{"compound": "ordered Sr0.5Ca0.5PdGa", "space_group": "P-3m1, no. 164", "method": "DFT-r2SCAN", "density of electronic states at εF [per eV per atom]": 0.60}